Ga₂SSe₃Zn [P1, No. 1] by r²SCAN (remark: signs depend on the cell's orientation) → ionic contribution to the Pockels coefficient r41 0.28 pm/V, ionic contribution to the Pockels coefficient r52 0.27 pm/V, ionic contribution to the Pockels coefficient r63 0.16 pm/V, ionic contribution to the Pockels coefficient r51 -0.19 pm/V, ionic contribution to the Pockels coefficient r43 0.14 pm/V, ionic contribution to the Pockels coefficient r23 0.08 pm/V
CuGaSSe [Cc, No. 9] by r²SCAN (remark: signs depend on the cell's orientation) → ionic contribution to the Pockels coefficient r51 0.74 pm/V, ionic contribution to the Pockels coefficient r13 0.59 pm/V, ionic contribution to the Pockels coefficient r42 -0.73 pm/V, ionic contribution to the Pockels coefficient r23 -0.64 pm/V, ionic contribution to the Pockels coefficient r53 0.09 pm/V, ionic contribution to the Pockels coefficient r31 -0.22 pm/V
Ga₂SSi [I4̄2d, No. 122] by r²SCAN (remark: signs depend on the cell's orientation) → ionic contribution to the Pockels coefficient r63 0.35 pm/V, ionic contribution to the Pockels coefficient r41 -0.01 pm/V
CaHfS₆Sc₂ [R3, No. 146] by r²SCAN (remark: signs depend on the cell's orientation) → ionic contribution to the Pockels coefficient r11 -2.47 pm/V, ionic contribution to the Pockels coefficient r51 -1.42 pm/V, ionic contribution to the Pockels coefficient r13 -0.90 pm/V, ionic contribution to the Pockels coefficient r22 -0.61 pm/V, ionic contribution to the Pockels coefficient r41 -0.24 pm/V, ionic contribution to the Pockels coefficient r33 0.03 pm/V
Ge₂LaO₇Sc [C2, No. 5] by r²SCAN (remark: signs depend on the cell's orientation) → ionic contribution to the Pockels coefficient r32 -1.32 pm/V, ionic contribution to the Pockels coefficient r43 -1.02 pm/V, ionic contribution to the Pockels coefficient r61 0.52 pm/V, ionic contribution to the Pockels coefficient r52 0.50 pm/V, ionic contribution to the Pockels coefficient r12 -0.85 pm/V, ionic contribution to the Pockels coefficient r41 0.39 pm/V
Cu3MgScSe4 [P-43m] by r²SCAN (remark: signs depend on the cell's orientation) → ionic contribution to the Pockels coefficient r41 -0.42 pm/V
Ag2HgSiSe3S [Cm] by r²SCAN and r²SCAN+rVV10 (remark: signs depend on the cell's orientation) → ionic contribution to the Pockels coefficient r11 6.54 pm/V, ionic contribution to the Pockels coefficient r51 5.50 pm/V, ionic contribution to the Pockels coefficient r13 4.87 pm/V, ionic contribution to the Pockels coefficient r31 2.04 pm/V, ionic contribution to the Pockels coefficient r53 0.93 pm/V, ionic contribution to the Pockels coefficient r23 -2.05 pm/V
As₄FeSi₄ [P1, No. 1] by r²SCAN (remark: signs depend on the cell's orientation) → ionic contribution to the Pockels coefficient r53 -0.12 pm/V, ionic contribution to the Pockels coefficient r12 0.19 pm/V, ionic contribution to the Pockels coefficient r32 0.20 pm/V, ionic contribution to the Pockels coefficient r62 -0.13 pm/V, ionic contribution to the Pockels coefficient r11 -0.04 pm/V, ionic contribution to the Pockels coefficient r31 0.12 pm/V
BaS₄Sn₃ [Pm, No. 6] by r²SCAN and r²SCAN+rVV10 (remark: signs depend on the cell's orientation) → ionic contribution to the Pockels coefficient r33 8.90 pm/V, ionic contribution to the Pockels coefficient r62 -3.86 pm/V, ionic contribution to the Pockels coefficient r23 -4.17 pm/V, ionic contribution to the Pockels coefficient r42 -1.56 pm/V, ionic contribution to the Pockels coefficient r11 -1.45 pm/V, ionic contribution to the Pockels coefficient r31 -2.23 pm/V
AgAuF₆ [P312, No. 149] by r²SCAN (remark: signs depend on the cell's orientation) → ionic contribution to the Pockels coefficient r22 6.02 pm/V, ionic contribution to the Pockels coefficient r41 0.71 pm/V